DFT results

Crystal  Symmetry  System  Theory  Remark  Result
Rb2SrGeCl6  P21/c  -  r2SCAN+rVV10  -  normalized first moment of the occupied Cl 3p projected density of states about the VBM -2.09 eV
Ge3TeSe2  P2_1/m, No. 11  -  r2SCAN with spin–orbit coupling  The undoped crystal's own electrons and holes change the coefficient by 10 μV/K or more up to 10¹⁸ per cm³ at 300 K, up to 10¹⁹ at 600 K and up to 10²⁰ at 900 K, and the second set's often at heavier doping and lower temperature too. Those values, of which some even have their sign reversed, hang on the gap, and on giving electrons and holes the same relaxation time. r2SCAN usually makes a gap too narrow. HSE06 gives these bands a gap of 0.42 eV  undoped Seebeck coefficient along the best-conducting direction at room temperature -291 μV K⁻¹; undoped Seebeck coefficient along the best-conducting direction at 600 K -147 μV K⁻¹; undoped Seebeck coefficient along the best-conducting direction at 900 K -86 μV K⁻¹; intrinsic thermopower along the second most conductive direction at room temperature -80 μV K⁻¹; intrinsic thermopower along the second most conductive direction at 600 K -80 μV K⁻¹
Ag3GeP7  P2_1/m, No. 11  -  r2SCAN  -  vibrational Helmholtz energy A_vib at 50 K 43 meV per atom; vibrational Helmholtz energy A_vib at 100 K 40 meV per atom; vibrational Helmholtz energy A_vib at 200 K 24 meV per atom; vibrational Helmholtz energy A_vib at 298 K -1 meV per atom; vibrational Helmholtz energy A_vib at 600 K -119 meV per atom; vibrational Helmholtz energy A_vib at 1000 K -334 meV per atom
KMnVBr6  C2/c, No. 15  -  r2SCAN+U+rVV10  -  atomic volume 30.9 Å3/atom
(110) Zr4CN surface  I4_1md, No. 109  terminated by 2 Zr, with CN beneath  r2SCAN  -  shift of the outer Zr atoms toward the vacuum, relative to the slab midplane -0.27 Å
orthorhombic ZrSi (010)/body-centered cubic W (111) interface, fit 4  -  -  r2SCAN+rVV10  -  work per unit area to separate the interface into two free surfaces 3.83 J/m²; minimum interfacial distance 2.55 Å; work function difference (film minus the substrate) 0.302 eV
BaCaTi2N4  P4mm  -  r2SCAN  -  magnitude of the Ca quadrupole coupling constant 1.64 MHz; highest-frequency Ca NQR line 0.352 MHz
Zr5RuSb3  P6_3/mcm, No. 193  -  r2SCAN  -  Zr 4d partial density of states at the Fermi level per eV per Zr atom 1.22; Ru 4d partial density of states at the Fermi level per eV per Ru atom 0.90; Sb 5s partial density of states at the Fermi level per eV per Sb atom 0.023; Sb 5p partial density of states at the Fermi level per eV per Sb atom 0.21
CsLiCoSe2  I-4m2, No. 119  -  r2SCAN+rVV10  -  ΔE_hull 0.0 meV per atom; cohesive energy of the solid 3.61 eV per atom; D_calc 4.79 g/cm^3
amorphous Si–Se (15 at.% Si and 85 at.% Se)  -  -  r2SCAN+rVV10  a learned potential made the glass; its conductivities tend to be high  k_min(300 K) in the Cahill-Pohl model 0.23 W m⁻¹ K⁻¹; Cahill–Pohl κ_min in the high-temperature limit 0.23 W m⁻¹ K⁻¹; longitudinal sound velocity 2.01 km s⁻¹; transverse speed of sound 1.07 km s⁻¹
Zn(N3)2  P21/c  N vacancy, site 4e at 0.41 0.57 0.82, in equilibrium with the phases into which the crystal would decompose  r2SCAN+rVV10 with HSE06 band edges  -  formation energy in the +1 charge state with the Fermi level at the valence band maximum -2.99 eV; formation energy in the 0 charge state with the Fermi level at the valence band maximum 0.30 eV; formation energy in the -1 charge state with the Fermi level at the valence band maximum 4.07 eV
Zn3Fe3(AsO4)4  P2_1/c, No. 14  -  r2SCAN+U  -  conduction-band effective mass 0.39 m₀